Simulation summary

When a random alloy of Gd0.5Y0.5AlO3 (Pnma) is calculated with DFT (r2SCAN), the volume per atom is 10.3 Å³/atom.